Computed values

crystal; space group; functional; result; observed
lead selenide; I4/mmm, No. 139; r2SCAN+rVV10; "electron density of states mass 1.2 m_e; effective density of conduction states at 300 K 3.1e+19 per cm³; distance to the next conduction band 2.69 eV; hole mass 0.25 m_e; hole density of states mass 0.74 m_e; effective density of valence states at 300 K 1.6e+19 per cm³"; PbSe (halite, Fm-3m): hole mass = 0.34 m_e
Rb₂AgAsS₄; P-1, No. 2; r2SCAN+rVV10; "electron density of states mass 0.65 m_e; effective density of conduction states at 300 K 1.3e+19 per cm³; distance to the next conduction band 0.26 eV; hole mass 2.5 m_e; hole density of states mass 3.9 m_e; effective density of valence states at 300 K 2e+20 per cm³"; -
GdBi₂O₄At; P4/mmm, No. 123; r²SCAN; "electron density of states mass 0.21 m_e; effective density of conduction states at 300 K 2.3e+18 per cm³; distance to the next conduction band of its spin 1.66 eV; hole mass 0.52 m_e; hole density of states mass 2.7 m_e; effective density of valence states at 300 K 1.1e+20 per cm³"; -
Li₂GeSeS₂; Cmc2₁, No. 36; r²SCAN; "electron density of states mass 1.9 m_e; effective density of conduction states at 300 K 6.6e+19 per cm³; distance to the next conduction band 0.16 eV; hole mass 0.85 m_e; hole density of states mass 1.3 m_e; effective density of valence states at 300 K 3.8e+19 per cm³"; -
Ag₂ZnPdF₆; P2₁/c, No. 14; r²SCAN; "electron density of states mass 13 m_e; effective density of conduction states at 300 K 1.1e+21 per cm³; distance to the next conduction band 0.00 eV; hole mass 7.4 m_e; hole density of states mass 12 m_e; effective density of valence states at 300 K 1.1e+21 per cm³"; -
TiSn3O8; Immm; r²SCAN; "electron density of states mass 1.5 m_e; effective density of conduction states at 300 K 4.5e+19 per cm³; distance to the next conduction band 0.43 eV; hole mass 1.7 m_e; hole density of states mass 1.6 m_e; effective density of valence states at 300 K 5.2e+19 per cm³"; -
Y₄MgMn₃O₁₂; P-1, No. 2; r2SCAN+U; "electron density of states mass 1.2 m_e; effective density of conduction states at 300 K 3.4e+19 per cm³; distance to the next conduction band of its spin 0.56 eV; distance to the conduction bottom of the other spin 1.49 eV; hole mass 1.1 m_e; hole density of states mass 1.2 m_e"; -
K₂TlF₃; C2/m, No. 12; r²SCAN; "electron density of states mass 1.9 m_e; effective density of conduction states at 300 K 6.4e+19 per cm³; distance to the next conduction band 1.11 eV; hole mass 3.9 m_e; hole density of states mass 6.3 m_e; effective density of valence states at 300 K 3.9e+20 per cm³"; -
KI₂; I4/mmm, No. 139; r2SCAN+rVV10; "electron density of states mass 1.1 m_e; effective density of conduction states at 300 K 3.1e+19 per cm³; distance to the next conduction band 2.18 eV; hole mass 0.73 m_e; hole density of states mass 3.8 m_e; effective density of valence states at 300 K 1.9e+20 per cm³"; -
Rb₃Tl₃ZnF₈; R-3m, No. 166; r²SCAN; "electron density of states mass 4.4 m_e; effective density of conduction states at 300 K 2.3e+20 per cm³; distance to the next conduction band 0.69 eV; hole mass 18 m_e; hole density of states mass 15 m_e; effective density of valence states at 300 K 1.4e+21 per cm³"; -
Ac₂NiCoO₆; R-3, No. 148; r2SCAN+U; "electron density of states mass 1.1 m_e; effective density of conduction states at 300 K 3.1e+19 per cm³; distance to the next conduction band of its spin 1.98 eV; distance to the conduction bottom of the other spin 1.45 eV; hole mass 0.51 m_e; hole density of states mass 3.0 m_e"; -
ordered CaTiGe₀.₂₅Si₀.₇₅O₅; P1, No. 1; r²SCAN; "electron density of states mass 2.7 m_e; effective density of conduction states at 300 K 1.1e+20 per cm³; distance to the next conduction band 0.06 eV; hole mass 3.7 m_e; hole density of states mass 6.2 m_e; effective density of valence states at 300 K 3.9e+20 per cm³"; -